When Pb2FeNbO6 (P4/mmm) is calculated with MACE-MPA-0 (machine-learned potential), the unit cell volume (Z = 1) is 133.7 Å³.

We ran GFN1-xTB (tight binding) on zinc-blende AlAs (F-43m) and found that its unit cell volume (Z = 4) is 173.8 Å³.

When tetragonal CsPb2Br5 (I4/mcm) is calculated with r2SCAN0, the unit cell volume is 1127 Å³ and the number of atoms in the cell is 32.

We ran rVV10 on rhombohedral As2Sb2S3Se3 (R3m) and found that its unit cell volume (hexagonal axes, 30 atoms) is 738.3 Å³ and its volume per atom is 24.61 Å³.

We ran TM on Ti3MoAl2 (P4/mmm) and found that its unit cell volume is 95.51 Å³ and its number of formula units Z is 1.

We ran PET-OMat-S (machine-learned potential) on tetragonal BaCo2Sb2 (I4/mmm) and found that its unit cell volume (10 atoms) is 235.2 Å³.

We ran r²SCAN on tetragonal Sc2CoAl (P4/mmm) and found that its unit cell volume (4 atoms) is 70.65 Å³ and its volume per atom is 17.66 Å³.

We ran vdW-DF-cx on rhombohedral ScSbSe3 (R3m) and found that its unit cell volume (hexagonal axes, Z = 3) is 373.6 Å³ and its volume per atom is 24.91 Å³.